DFT results

PBE predicts that TaNbVN3 [P-6, #174] has a cell volume of 64.84 Å³, a number of atoms in the cell of 6 and a volume per atom of 10.81 Å³.
r2SCAN predicts that Ba3O2(SO4) [Cmc21, #36] has a unit cell volume (Z = 4) of 791.6 Å³ and a volume per atom of 19.79 Å³.
PBEsol predicts that TiPtNi2Si8 [Cmmm, #65] has a unit cell volume of 348.0 Å³ and a number of formula units Z of 2.
HSE06 gives A15 Zr3Au a cell volume (Z = 2) of 166.9 Å³ and a volume per atom of 20.87 Å³.
PET-OMAD-S (machine-learned potential) predicts that PdPtSbSn [P3m1, #156] has a unit cell volume of 80.42 Å³ and a number of atoms in the cell of 4.
r2SCAN gives Na2Te [P63/mmc, #194] a unit cell volume (Z = 2) of 166.4 Å³ and a volume per atom of 27.74 Å³.
r²SCAN+D3(BJ) predicts that Bi2Te2O [C2/m, #12] has a cell volume V of 276.6 Å³ and a number of formula units Z of 2.
r2SCAN gives TlNbO4 [P2/c, #13] a conventional cell volume (Z = 2) of 154.0 Å³.
PET-MAD-S 1.6 (machine-learned potential) predicts that ordered Cu3Sn0.5Si0.25Ge0.25 [Fmm2, #42] has a unit cell volume of 833.9 Å³, a number of atoms in the cell of 64 and a volume per atom of 13.03 Å³.
r2SCAN predicts that Rb2FCl [R-3m, #166] has a cell volume (hexagonal axes) of 341.6 Å³ and a number of atoms in the cell of 12.
HISS+SOC predicts that Sr3V2O8 [R-3m] has a unit-cell volume (hexagonal axes, Z = 3) of 542.2 Å³.
r2SCAN predicts that L12 NbRu3 [Pm-3m, #221] has a unit cell volume of 58.04 Å³, a number of formula units Z of 1 and a volume per atom of 14.51 Å³.
EAM (force field) gives Pt2AgCu3 [P4/mmm] a cell volume V of 80.59 Å³ and a number of atoms in the cell of 6.
r2SCAN predicts that HfRhGe [Pnma, #62] has a conventional cell volume of 196.1 Å³, a number of formula units Z of 4 and a volume per atom of 16.34 Å³.
r2SCAN predicts that Pb2Sc14N10S3 [P-6m2] has a unit cell volume of 408.6 Å³, a number of atoms in the cell of 29 and a volume per atom of 14.09 Å³.
HSE06 gives KIrS2 [P-3m1, #164] a cell volume of 81.16 Å³, a number of formula units Z of 1 and a volume per atom of 20.29 Å³.